## HfNbC2 in #123
DFT (PBE) results
cell volume V: 47.49 Å³
number of formula units Z: 1

## SiGa in #186
r2SCAN meta-GGA results
volume of the unit cell (4 atoms): 84.80 Å³
volume per atom: 21.20 Å³

## Hf4Zr3N in #182
DFT (PBEsol) results
volume of the conventional unit cell (Z = 6): 945.1 Å³

## IrGa2 in Fddd
r2SCAN+rVV10 results
volume of the conventional unit cell: 768.5 Å³
number of atoms in the cell: 48

## TlIn3Se4 in #97
r2SCAN meta-GGA results
unit cell volume (16 atoms): 457.3 Å³

## Th2HfZr3Se6S6 in #1
r2SCAN+rVV10 results
unit cell volume (18 atoms): 454.3 Å³

## Y2ZrN3 in #12
r2SCAN meta-GGA results
volume of the conventional unit cell: 326.2 Å³
number of formula units Z: 4

## FeNiP in #6
DFT (PBE) results
unit-cell volume (Z = 3): 99.52 Å³
volume per atom: 11.06 Å³

## PbNiCl4 in #12
rev-vdW-DF2 results
unit cell volume: 288.6 Å³
number of atoms in the cell: 12

## CaCuPN in #129
OFR2 results
volume of the conventional unit cell: 112.8 Å³
number of atoms in the cell: 8
volume per atom: 14.10 Å³

## CaLa4Fe in #11
r2SCAN meta-GGA results
unit cell volume (12 atoms): 424.3 Å³

## Mo3C in #71
SevenNet-0 (machine-learned potential) results
cell volume V: 108.3 Å³
number of formula units Z: 2
volume per atom: 13.54 Å³